Calculated properties

r2SCAN+rVV10 predicts that Sc2GeSe5 in P-1, triclinic has a unit cell volume of 784.3 Å³ and a number of atoms in the cell of 32.

r²SCAN predicts that WTc3C2 in P-6m2 has a unit cell volume (6 atoms) of 69.36 Å³.

r²SCAN predicts that WFeNiIr in I-4m2 has a unit cell volume of 104.4 Å³, a number of atoms in the cell of 8 and a volume per atom of 13.05 Å³.

PBE predicts that LaCl3 in Fm-3m has a unit cell volume (Z = 4) of 363.1 Å³.

r2SCAN+rVV10 predicts that CsBaAs in P4/nmm has a unit cell volume (Z = 2) of 265.9 Å³ and a volume per atom of 44.32 Å³.

PBEsol gives Ge2BiSbTe5 in Cm, monoclinic a unit cell volume (18 atoms) of 551.4 Å³ and a volume per atom of 30.64 Å³.

PET-OMat-S (machine-learned potential) predicts that scheelite-type BaWO4 has a unit cell volume (24 atoms) of 424.3 Å³.

MACE-MPA-0 (machine-learned potential) predicts that NaLaHf2O6 in Amm2 has a unit cell volume (20 atoms) of 278.9 Å³.

r²SCAN gives Fr4ZnP2 in R-3m, rhombohedral a unit cell volume (hexagonal axes) of 952.8 Å³, a number of atoms in the cell of 21 and a volume per atom of 45.37 Å³.

PBEsol predicts that MgZnO2 in Pmc21, orthorhombic has a unit cell volume (8 atoms) of 94.62 Å³.

r²SCAN predicts that VPd5 in Cmmm, orthorhombic has a unit cell volume of 175.9 Å³ and a number of atoms in the cell of 12.

r²SCAN predicts that PrHoAl4 in Immm, orthorhombic has a unit cell volume (Z = 2) of 263.0 Å³.

PBE gives PbSiGe2 in P-4m2, tetragonal a unit cell volume of 108.9 Å³ and a number of atoms in the cell of 4.

MACE-MPA-0 (machine-learned potential) gives Sn7Si in P-43m, cubic a unit cell volume of 267.0 Å³ and a number of formula units Z of 1.

MS2 predicts that wurtzite LiBr has a unit cell volume of 99.43 Å³ and a number of atoms in the cell of 4.

r2SCAN+U gives Ga2V3O8 in C2/c a unit cell volume of 560.0 Å³ and a number of atoms in the cell of 52.

r²SCAN gives RhNiSi3Ge in P21/m, monoclinic a unit cell volume (12 atoms) of 174.0 Å³.

r²SCAN predicts that Mn3O2(PO4)2 in P-1, triclinic has a unit cell volume of 162.6 Å³ and a number of formula units Z of 1.

MACE-MPA-0 (machine-learned potential) gives TaNbCo6 in P4/mmm, tetragonal a unit cell volume of 97.44 Å³ and a number of formula units Z of 1.

r²SCAN gives ScMnNi2 in Fm-3m, cubic a unit cell volume of 224.2 Å³, a number of atoms in the cell of 16 and a volume per atom of 14.01 Å³.

PBE predicts that Y3V2N6 in I4/mmm has a unit cell volume (22 atoms) of 271.7 Å³.

PET-OMAD-S (machine-learned potential) predicts that KLaHfTiO6 in F-43m, cubic has a unit cell volume of 509.2 Å³ and a number of atoms in the cell of 40.

LDA gives ScAlO3 in R3c, rhombohedral a unit cell volume (hexagonal axes, 30 atoms) of 283.2 Å³.

r²SCAN predicts that Gd2Th5O13 in P1 has a unit cell volume of 303.0 Å³ and a number of formula units Z of 1.

r²SCAN predicts that Ti3Ta3Pt2 in Pmm2, orthorhombic has a unit cell volume (8 atoms) of 132.1 Å³.

LDA gives Sr3GeO in Imma a unit cell volume (Z = 4) of 481.0 Å³.

r²SCAN gives Cu3RhCl6 in R-3, rhombohedral a unit cell volume (hexagonal axes) of 646.5 Å³ and a number of atoms in the cell of 30.

r²SCAN gives InB3SbAs3 in P1, triclinic a unit cell volume of 289.8 Å³ and a number of formula units Z of 2.

HSE06 gives ZrTi5C4 in P3m1, trigonal a unit cell volume (10 atoms) of 127.0 Å³ and a volume per atom of 12.70 Å³.

PBEsol gives Ni4SnSi in P-6m2, hexagonal a unit cell volume of 72.57 Å³, a number of formula units Z of 1 and a volume per atom of 12.10 Å³.

r²SCAN gives LiNd2I3 in I4/mmm, tetragonal a unit cell volume (12 atoms) of 407.4 Å³ and a volume per atom of 33.95 Å³.

optPBE-vdW gives PtAu2Cu9 in P-3m1 a unit cell volume (Z = 1) of 162.2 Å³ and a volume per atom of 13.52 Å³.